Formula; Symmetry; Functional; Result
HfTaCAs; P-3m1, no. 164; r²SCAN; volume of the conventional unit cell (8 atoms) 119.2 Å³
Ti2Co3Cu3; Fmmm; MACE-MPA-0 (machine-learned potential); "volume of the unit cell 387.2 Å³; number of atoms in the cell 32"
Ga2NP; P3m1; r2SCAN+D3(BJ)-ATM; "conventional cell volume 61.83 Å³; number of atoms in the cell 4"
IrP2; P2_1/c, no. 14; SevenNet-l3i5 (machine-learned potential); "cell volume (12 atoms) 185.6 Å³; volume per atom 15.47 Å³"
rutile-type WO2; -; SCAN; conventional cell volume (Z = 2) 65.52 Å³
beta-HgCrO4; -; PBE; volume of the unit cell (24 atoms) 380.4 Å³
NaLaHf2O6; P4/mmm; r²SCAN; unit-cell volume (Z = 1) 135.2 Å³
SiGe; P3m1, no. 156; r²SCAN; "volume of the unit cell 170.6 Å³; number of formula units Z 4"
PdNiGe2; P2_1/m, no. 11; PBE; "volume of the conventional unit cell 122.7 Å³; number of atoms in the cell 8"
Li3Au5; P3m1; PET-OMat-S (machine-learned potential); "cell volume V 136.5 Å³; number of atoms in the cell 8"
AgInP2Se5S; P1, no. 1; rVV10; conventional cell volume (10 atoms) 252.8 Å³
Cs3Sb2I9; P-3m1; r2SCAN+rVV10; "volume of the conventional unit cell 631.8 Å³; number of formula units Z 1"